Calculated properties

tysonite F3La (P-3c1) by r2SCAN meta-GGA => average on-site force constant of La 206 N/m, average on-site force constant of F 88 N/m
calcium bismuth oxide CaBiO3 (R3) by r2SCAN meta-GGA => average on-site force constant of Ca 129 N/m, average on-site force constant of Bi 312 N/m, average on-site force constant of O 141 N/m
bismuth indium oxide BiInO3 (R-3) by r2SCAN meta-GGA => average on-site force constant of Bi 180 N/m, average on-site force constant of In 227 N/m, average on-site force constant of O 137 N/m
anhydrite III (CaO4S) (P6222) by r2SCAN meta-GGA => average on-site force constant of Ca 114 N/m, average on-site force constant of S 1271 N/m, average on-site force constant of O 370 N/m
perovskite RbMnF3 (Pm-3m) by r2SCAN+U => average on-site force constant of Rb 42 N/m, average on-site force constant of Mn 167 N/m, average on-site force constant of F 73 N/m
CaRe3(OH)3S4·3H2O (P-3) by r2SCAN+rVV10 => average on-site force constant of Ca 139 N/m, average on-site force constant of Re 616 N/m, average on-site force constant of O 452 N/m, average on-site force constant of H 256 N/m, average on-site force constant of S 183 N/m
MnAl12 (Im-3) by r2SCAN meta-GGA => average on-site force constant of Mn 162 N/m, average on-site force constant of Al 102 N/m
Sr4RhNbO8 (Cmmm) by r2SCAN meta-GGA => average on-site force constant of Sr 108 N/m, average on-site force constant of Rh 539 N/m, average on-site force constant of Nb 524 N/m, average on-site force constant of O 187 N/m
magnesium tin oxide Mg2Sn3O8 (C2/m) by r2SCAN meta-GGA => average on-site force constant of Mg 136 N/m, average on-site force constant of Sn 452 N/m, average on-site force constant of O 217 N/m
Dy2CdTe4 (Fd-3m) by r2SCAN+rVV10 => average on-site force constant of Dy 102 N/m, average on-site force constant of Cd 69 N/m, average on-site force constant of Te 89 N/m
CoC2N4H2 (Pnnm) by r2SCAN meta-GGA => average on-site force constant of Co 153 N/m, average on-site force constant of C 921 N/m, average on-site force constant of N 611 N/m, average on-site force constant of H 254 N/m
rubidium cerium oxide Rb2CeO3 (C2/m) by r2SCAN meta-GGA => average on-site force constant of Rb 52 N/m, average on-site force constant of Ce 265 N/m, average on-site force constant of O 98 N/m
Ge3NaP3 (Pmc21) by r2SCAN meta-GGA => average on-site force constant of Na 26 N/m, average on-site force constant of Ge 182 N/m, average on-site force constant of P 169 N/m
Ag2AsS4Tl (I222) by r2SCAN meta-GGA => average on-site force constant of Tl 25 N/m, average on-site force constant of Ag 44 N/m, average on-site force constant of As 286 N/m, average on-site force constant of S 114 N/m
Be3Cd4O12Si3Te (P-43n) by r2SCAN meta-GGA => average on-site force constant of Cd 133 N/m, average on-site force constant of Be 248 N/m, average on-site force constant of Si 738 N/m, average on-site force constant of O 320 N/m, average on-site force constant of Te 123 N/m
strontium manganese germanide SrMnGe (P4/nmm) by r2SCAN+rVV10 => average on-site force constant of Sr 72 N/m, average on-site force constant of Mn 90 N/m, average on-site force constant of Ge 98 N/m